GGA-PBEsol predicts that monoclinic ordered MgS0.25Te0.75 (Cm) has a unit-cell volume (16 atoms) of 486.7 Å³.
rev-vdW-DF2 predicts that orthorhombic ZnPbSSe (Amm2) has a volume of the unit cell (8 atoms) of 187.8 Å³.